Simulation summary

formula	symmetry	theory	remark	result
V(110) deposited on BP(110)	-	r2SCAN+rVV10 with HSE06 band edges	this method failed a lab check: a barrier's change between two metals on one substrate	electron barrier 1.02 eV; hole barrier 0.93 eV
CaCuGe2O6	C2/c	r2SCAN meta-GGA	-	energy of formation -1.93 eV/atom